Computed values

We ran r2SCAN+rVV10 on Sn₃Sb₄ (P4̄3m) and found that its energy above hull is 49 meV/atom, its cohesive energy is 3.05 eV/atom, its density is 5.84 g/cm³ and its formation energy with spin-orbit coupling is 0.038 eV/atom.

We ran r2SCAN+rVV10 on SnMgNa₂ (P6₃/mmc) and found that its density is 2.88 g/cm³, its energy above competing phases is -35 meV/atom and its cohesive energy is 2.17 eV/atom.

We ran DFT (PBEsol) on ordered Zr₀.₇₅Ti₀.₂₅O₂ (P4̄3m) (+1.6% (001) biaxial strain) and found that its lowest optical phonon at the zone centre (negative if imaginary) is 121.8 cm⁻¹, its mean electronic relative permittivity is 5.849, its long-wavelength refractive index (mean over directions) is 2.418 and its birefringence (extraordinary less ordinary index) is 0.001.

When NaAsSe₃ (C2/m) is calculated with PET-OMat-S (machine-learned potential) (remark: doubtful: it relaxed to a cell whose proportions differ from the given one's by over 8%), the shear modulus (Hill average) is 4.96 GPa, the Young's modulus (Hill average) is 13.22 GPa, the Poisson's ratio (Hill average) is 0.334, the longitudinal speed of sound in a polycrystal is 2.285 km/s, the transverse speed of sound in a polycrystal is 1.142 km/s and the elastic Debye temperature is 123.8 K.

We ran r2SCAN meta-GGA on Ga₂RhSc₂ (P4/mbm) and found that its electrons per atom (filled shells, Sc 3d) is 1.8, its band centre from the Fermi level (filled shells, Sc 3d) is -1.70 eV, its electrons per atom (filled shells, Rh 4d) is 8.4, its band centre from the Fermi level (filled shells, Rh 4d) is -2.11 eV, its electrons per atom (filled shells, Ga 4s) is 1.2 and its band centre from the Fermi level (filled shells, Ga 4s) is -6.58 eV.

We ran DFT (PBEsol) on Ga₂In₂N₃Sb (Amm2) and found that its lowest optical phonon at the zone centre (negative if imaginary) is 56.65 cm⁻¹.

We ran r2SCAN with spin–orbit coupling on B₆C (R3̄m) (remark: The undoped crystal's own electrons and holes change the coefficient by 10 μV/K or more up to 10²¹ per cm³ at 300 K, up to 10²¹ at 600 K and up to 10²¹ at 900 K, and the second set's often at heavier doping and lower temperature too. Those values hang on the overlap, and on giving electrons and holes the same relaxation time. r2SCAN can close a real gap) and found that its undoped Seebeck coefficient (a, 300 K) is 23 μV/K, its undoped Seebeck coefficient (a, 600 K) is 15 μV/K, its undoped Seebeck coefficient (a, 900 K) is 6 μV/K, its undoped Seebeck coefficient (c, 300 K) is 113 μV/K, its undoped Seebeck coefficient (c, 600 K) is 135 μV/K and its undoped Seebeck coefficient (c, 900 K) is 133 μV/K.

We ran r2SCAN meta-GGA on Al₃RhCa₂ (R3̄m) and found that its field gradient Vzz (Al) is -1.55 ×10²¹ V/m², its field gradient's asymmetry (Al) is 0.18, its quadrupole coupling size (Al) is 5.49 MHz and its highest NQR line (Al) is 1.64 MHz.

We ran r2SCAN+rVV10 on AgMgI3 (P-31m) and found that its energy above hull is 29 meV/atom, its cohesive energy is 2.68 eV/atom, its density is 5.07 g/cm³ and its formation energy with spin-orbit coupling is -0.796 eV/atom.

We ran r2SCAN with HSE06 band edges on Si_C in 3C-SiC (F4̄3m) and found that its unpaired electrons (charge +1) is 1 and its unpaired electrons (charge 0) is 0.00.

We ran r2SCAN shifted to the HSE06 gap on nadorite (PbSbO₂Cl) and found that its onset of direct absorption at 1 per μm is 2.92 eV, its calculated onset above band gap is 0.08 eV, its onset of direct absorption at 10 per μm is 4.61 eV, its direct absorption at 589 nm is 0.00 per μm and its efficiency of an ideal solar cell 0.5 μm thick by direct absorption is 5.0 %.

When CuGePSe (101̄1) (R3m) (outermost layer half a plane of Cu, subsurface Se and, on the other side, outermost layer half a plane of Cu, subsurface P) is calculated with r2SCAN meta-GGA, the mean surface energy is 0.75 J/m² and the mean tensile surface stress averaged over directions is 1.0 N/m.